| Crystal | Symmetry | Theory | Result |
|---|---|---|---|
| YIr2B2 | Fddd, no. 70 | r2SCAN | mean atoms-in-molecules (AIM) charge on Y 1.87 e; mean atoms-in-molecules (AIM) charge on Ir -1.01 e; mean atoms-in-molecules (AIM) charge on B 0.08 e |
| Ag8TeBr6 | R-3, no. 148 | r2SCAN+rVV10 | mean atoms-in-molecules (AIM) charge on Ag 0.43 e; mean atoms-in-molecules (AIM) charge on Te -0.35 e; mean atoms-in-molecules (AIM) charge on Br -0.51 e |
| YSc2Mg6 | P6/mmm, no. 191 | r2SCAN | mean atoms-in-molecules (AIM) charge on Y 0.46 e; mean atoms-in-molecules (AIM) charge on Sc 0.40 e |
| La2MnScSe5 | Cmc21, no. 36 | r2SCAN | mean atoms-in-molecules (AIM) charge on La 1.78 e; mean atoms-in-molecules (AIM) charge on Mn 1.03 e; mean atoms-in-molecules (AIM) charge on Sc 1.72 e; mean atoms-in-molecules (AIM) charge on Se -1.26 e |
| Cu4Au4Zn3 | Immm | r2SCAN | mean atoms-in-molecules (AIM) charge on Cu 0.17 e; mean atoms-in-molecules (AIM) charge on Au -0.56 e; mean atoms-in-molecules (AIM) charge on Zn 0.52 e |
| Heusler Co2HfAl | - | r2SCAN | mean atoms-in-molecules (AIM) charge on Co -1.42 e; mean atoms-in-molecules (AIM) charge on Hf 1.44 e; mean atoms-in-molecules (AIM) charge on Al 1.40 e |
| La2Pt8As | Amm2 | r2SCAN | mean atoms-in-molecules (AIM) charge on La 1.77 e; mean atoms-in-molecules (AIM) charge on Pt -0.47 e; mean atoms-in-molecules (AIM) charge on As 0.20 e |
| Ti15NbO32 | P-4m2, no. 115 | r2SCAN+U | mean atoms-in-molecules (AIM) charge on Ti 2.40 e; mean atoms-in-molecules (AIM) charge on Nb 2.88 e; mean atoms-in-molecules (AIM) charge on O -1.21 e |
| Ca3Pt2Si4 | C2/m | r2SCAN | mean atoms-in-molecules (AIM) charge on Ca 1.44 e; mean atoms-in-molecules (AIM) charge on Pt -2.15 e; mean atoms-in-molecules (AIM) charge on Si -0.01 e |
| RhGeO4 | I41md, no. 109 | r2SCAN | mean atoms-in-molecules (AIM) charge on Rh 1.71 e; mean atoms-in-molecules (AIM) charge on Ge 2.56 e; mean atoms-in-molecules (AIM) charge on O -1.07 e |
| Hf6ZnAs2 | P-62m, no. 189 | r2SCAN | mean atoms-in-molecules (AIM) charge on Hf 0.91 e; mean atoms-in-molecules (AIM) charge on Zn -1.69 e; mean atoms-in-molecules (AIM) charge on As -1.89 e |
| La3Pt5Si | Imma, no. 74 | r2SCAN | mean atoms-in-molecules (AIM) charge on La 1.60 e; mean atoms-in-molecules (AIM) charge on Pt -1.13 e; mean atoms-in-molecules (AIM) charge on Si 0.84 e |